formula & space group & case & theory & result & measured \\
\hline
Sc$_2$SbTe$_5$ & Pm & - & PET-MAD, harmonic, on a structure that the potential relaxed and DFT didn't & upper-to-lower edge frequency ratio of the lowest phonon band gap (machine-learning potential, 1 if no gap) 1; ZPE (MLIP) 20.9 meV per atom; vibrational entropy at 298 K by a learned potential 352.0 J/(mol K) & - \\
DyTiSbO$_6$ & P312 & - & a learned potential, harmonic, on a structure that the potential relaxed and DFT didn't & upper-to-lower edge frequency ratio of the lowest phonon band gap (machine-learning potential, 1 if no gap) 1.06; ZPE (MLIP) 71.1 meV per atom; vibrational entropy at 298 K by a learned potential 164.7 J/(mol K) & - \\
PbW$_2$O$_8$ & P2/c & - & a learned potential, harmonic, on a structure that the potential relaxed and DFT didn't & upper-to-lower edge frequency ratio of the lowest phonon band gap (machine-learning potential, 1 if no gap) 1.02; ZPE (MLIP) 73.4 meV per atom; vibrational entropy at 298 K by a learned potential 216 J/(mol K) & - \\
ZrGaSi$_2$ & Cmcm & - & PET-MAD, harmonic, on a structure that the potential relaxed and DFT didn't & upper-to-lower edge frequency ratio of the lowest phonon band gap (machine-learning potential, 1 if no gap) 1; ZPE (MLIP) 40.5 meV per atom; vibrational entropy at 298 K by a learned potential 110.4 J/(mol K) & - \\
La$_4$Ga$_2$Sn$_5$ & P2/m & - & a learned potential, harmonic, on a structure that the potential relaxed and DFT didn't & upper-to-lower edge frequency ratio of the lowest phonon band gap (machine-learning potential, 1 if no gap) 1.12; ZPE (MLIP) 20.9 meV per atom; vibrational entropy at 298 K by a learned potential 471 J/(mol K) & - \\
CaTi$_2$NbIn$_2$ & P4/mmm & - & a learned potential, harmonic, on a structure that the potential relaxed and DFT didn't & upper-to-lower edge frequency ratio of the lowest phonon band gap (machine-learning potential, 1 if no gap) 1; ZPE (MLIP) 28.3 meV per atom; vibrational entropy at 298 K by a learned potential 212.4 J/(mol K) & - \\
Pt$_6$Cd$_2$B & Fm-3m & element: B & a learned potential, harmonic, on a structure that the potential relaxed and DFT didn't & upper-to-lower edge frequency ratio of the lowest phonon band gap (machine-learning potential, 1 if no gap) 2.77; ZPE (MLIP) 31.6 meV per atom; vibrational entropy at 298 K by a learned potential 335.7 J/(mol K); MLIP-predicted mean boron phonon frequency 577 cm-1; rms displacement of B along one axis at 298 K from a machine-learned potential 0.077 Å & - \\
cadmium thiogallate (CdGa$_2$S$_4$) & - & - & a learned potential, harmonic, on a structure that the potential relaxed and DFT didn't & upper-to-lower edge frequency ratio of the lowest phonon band gap (machine-learning potential, 1 if no gap) 1.25; ZPE (MLIP) 41.5 meV per atom; vibrational entropy at 298 K by a learned potential 206.5 J/(mol K) & standard entropy 226.1 J/(mol K) (298 K, heat capacity integration) \\
In4Te3 & Pnnm & - & a learned potential, harmonic, on a structure that the potential relaxed and DFT didn't & upper-to-lower edge frequency ratio of the lowest phonon band gap (machine-learning potential, 1 if no gap) 1.05; ZPE (MLIP) 17.5 meV per atom; vibrational entropy at 298 K by a learned potential 340.9 J/(mol K) & - \\
AlO(NO3) & Pca21 & - & PET-MAD, harmonic, on a structure that the potential relaxed and DFT didn't & upper-to-lower edge frequency ratio of the lowest phonon band gap (machine-learning potential, 1 if no gap) 1.09; ZPE (MLIP) 104.8 meV per atom; vibrational entropy at 298 K by a learned potential 93.6 J/(mol K) & - \\
SiP2O7 & C2/c & - & a learned potential, harmonic, on a structure that the potential relaxed and DFT didn't & upper-to-lower edge frequency ratio of the lowest phonon band gap (machine-learning potential, 1 if no gap) 1.05; ZPE (MLIP) 112.3 meV per atom; vibrational entropy at 298 K by a learned potential 105 J/(mol K) & - \\
Ca$_5$Pb$_3$Zr$_8$O$_{24}$ & Pmc2$_1$ & element: Pb & a learned potential, harmonic, on a structure that the potential relaxed and DFT didn't & upper-to-lower edge frequency ratio of the lowest phonon band gap (machine-learning potential, 1 if no gap) 1.14; ZPE (MLIP) 58.4 meV per atom; vibrational entropy at 298 K by a learned potential 888 J/(mol K); MLIP-predicted mean lead phonon frequency 79 cm-1; rms displacement of Pb along one axis at 298 K from a machine-learned potential 0.097 Å & - \\
Ti$_2$Rh$_6$H & Fm-3m & - & a learned potential, harmonic, on a structure that the potential relaxed and DFT didn't & upper-to-lower edge frequency ratio of the lowest phonon band gap (machine-learning potential, 1 if no gap) 2.38; ZPE (MLIP) 45.3 meV per atom; vibrational entropy at 298 K by a learned potential 240.3 J/(mol K) & - \\
Sc$_3$Pt$_8$In$_{19}$ & P6$_3$/mmc & element: Sc & a learned potential, harmonic, on a structure that the potential relaxed and DFT didn't & upper-to-lower edge frequency ratio of the lowest phonon band gap (machine-learning potential, 1 if no gap) 1; ZPE (MLIP) 21.8 meV per atom; vibrational entropy at 298 K by a learned potential 1269 J/(mol K); MLIP-predicted mean scandium phonon frequency 135 cm-1; rms displacement of Sc along one axis at 298 K from a machine-learned potential 0.127 Å & - \\
ZnHfTa$_2$O$_8$ & C2/c & - & a learned potential, harmonic, on a structure that the potential relaxed and DFT didn't & upper-to-lower edge frequency ratio of the lowest phonon band gap (machine-learning potential, 1 if no gap) 1; ZPE (MLIP) 69.1 meV per atom; vibrational entropy at 298 K by a learned potential 233 J/(mol K) & - \\
NdZr3Ta2 & P4/nmm & - & PET-OMat, harmonic, on a structure that the potential relaxed and DFT didn't & upper-to-lower edge frequency ratio of the lowest phonon band gap (machine-learning potential, 1 if no gap) 1; ZPE (MLIP) 18.3 meV per atom; vibrational entropy at 298 K by a learned potential 273.6 J/(mol K) & - \\
IrO(AsO4) & P212121 & - & PET-MAD, harmonic, on a structure that the potential relaxed and DFT didn't & upper-to-lower edge frequency ratio of the lowest phonon band gap (machine-learning potential, 1 if no gap) 1.03; ZPE (MLIP) 74.0 meV per atom; vibrational entropy at 298 K by a learned potential 130.9 J/(mol K) & - \\
NaGdFe2Ti4O12 & P42mc & - & a learned potential, harmonic, on a structure that the potential relaxed and DFT didn't & upper-to-lower edge frequency ratio of the lowest phonon band gap (machine-learning potential, 1 if no gap) 1; ZPE (MLIP) 65.8 meV per atom; vibrational entropy at 298 K by a learned potential 376 J/(mol K) & - \\
SrScO2 & P21/m & - & PET-MAD, harmonic, on a structure that the potential relaxed and DFT didn't & upper-to-lower edge frequency ratio of the lowest phonon band gap (machine-learning potential, 1 if no gap) 1; ZPE (MLIP) 55.3 meV per atom; vibrational entropy at 298 K by a learned potential 94.0 J/(mol K) & - \\
LaYCrO$_6$ & P-1 & - & PET-MAD, harmonic, on a structure that the potential relaxed and DFT didn't & upper-to-lower edge frequency ratio of the lowest phonon band gap (machine-learning potential, 1 if no gap) 1.07; ZPE (MLIP) 66.3 meV per atom; vibrational entropy at 298 K by a learned potential 195.3 J/(mol K) & - \\
Al2Se2S & Cc & - & a learned potential, harmonic, on a structure that the potential relaxed and DFT didn't & upper-to-lower edge frequency ratio of the lowest phonon band gap (machine-learning potential, 1 if no gap) 1.2; ZPE (MLIP) 44.5 meV per atom; vibrational entropy at 298 K by a learned potential 142.0 J/(mol K) & - \\
Y$_2$PtO$_5$ & C2/m & - & PET-MAD, harmonic, on a structure that the potential relaxed and DFT didn't & upper-to-lower edge frequency ratio of the lowest phonon band gap (machine-learning potential, 1 if no gap) 1.07; ZPE (MLIP) 64.3 meV per atom; vibrational entropy at 298 K by a learned potential 155.2 J/(mol K) & - \\
Sr$_2$FeAuS$_4$ & Pmc2$_1$ & - & PET-OMat, harmonic, on a structure that the potential relaxed and DFT didn't & upper-to-lower edge frequency ratio of the lowest phonon band gap (machine-learning potential, 1 if no gap) 1.22; ZPE (MLIP) 28.9 meV per atom; vibrational entropy at 298 K by a learned potential 312.0 J/(mol K) & - \\
NiPtS$_2$ & Pmna & - & PET-MAD, harmonic, on a structure that the potential relaxed and DFT didn't & upper-to-lower edge frequency ratio of the lowest phonon band gap (machine-learning potential, 1 if no gap) 1.18; ZPE (MLIP) 46.5 meV per atom; vibrational entropy at 298 K by a learned potential 107.6 J/(mol K) & - \\
SrSnO$_2$ & Pbca & - & PET-MAD, harmonic, on a structure that the potential relaxed and DFT didn't & upper-to-lower edge frequency ratio of the lowest phonon band gap (machine-learning potential, 1 if no gap) 1.03; ZPE (MLIP) 47.3 meV per atom; vibrational entropy at 298 K by a learned potential 114.8 J/(mol K) & - \\
HfMn2C2 & P-421m & - & PET-OMat, harmonic, on a structure that the potential relaxed and DFT didn't & upper-to-lower edge frequency ratio of the lowest phonon band gap (machine-learning potential, 1 if no gap) 1.07; ZPE (MLIP) 63.6 meV per atom; vibrational entropy at 298 K by a learned potential 104.5 J/(mol K) & - \\
Ta2VO6 & P42/mnm & - & a learned potential, harmonic, on a structure that the potential relaxed and DFT didn't & upper-to-lower edge frequency ratio of the lowest phonon band gap (machine-learning potential, 1 if no gap) 1; ZPE (MLIP) 69.3 meV per atom; vibrational entropy at 298 K by a learned potential 171.0 J/(mol K) & - \\
Si$_2$OS$_3$ & C2 & - & a learned potential, harmonic, on a structure that the potential relaxed and DFT didn't & upper-to-lower edge frequency ratio of the lowest phonon band gap (machine-learning potential, 1 if no gap) 1.05; ZPE (MLIP) 69.6 meV per atom; vibrational entropy at 298 K by a learned potential 120.0 J/(mol K) & - \\
Mg5P2Te2 & P-3m1 & - & PET-MAD, harmonic, on a structure that the potential relaxed and DFT didn't & upper-to-lower edge frequency ratio of the lowest phonon band gap (machine-learning potential, 1 if no gap) 1; ZPE (MLIP) 36.5 meV per atom; vibrational entropy at 298 K by a learned potential 272.7 J/(mol K) & - \\
Ba$_{11}$Mn$_{24}$GeSb$_{24}$ & Imm2 & element: Ge & a learned potential, harmonic, on a structure that the potential relaxed and DFT didn't & upper-to-lower edge frequency ratio of the lowest phonon band gap (machine-learning potential, 1 if no gap) 1; ZPE (MLIP) 21.1 meV per atom; vibrational entropy at 298 K by a learned potential 2628 J/(mol K); MLIP-predicted mean germanium phonon frequency 57 cm-1; rms displacement of Ge along one axis at 298 K from a machine-learned potential 0.294 Å & - \\
RbInTe & Cmcm & - & a learned potential, harmonic, on a structure that the potential relaxed and DFT didn't & upper-to-lower edge frequency ratio of the lowest phonon band gap (machine-learning potential, 1 if no gap) 1; ZPE (MLIP) 16.3 meV per atom; vibrational entropy at 298 K by a learned potential 147.3 J/(mol K) & - \\
Ga$_8$Si$_7$CO$_{28}$ & P1 & - & a learned potential, harmonic, on a structure that the potential relaxed and DFT didn't & upper-to-lower edge frequency ratio of the lowest phonon band gap (machine-learning potential, 1 if no gap) 1.02; ZPE (MLIP) 94.2 meV per atom; vibrational entropy at 298 K by a learned potential 634 J/(mol K) & - \\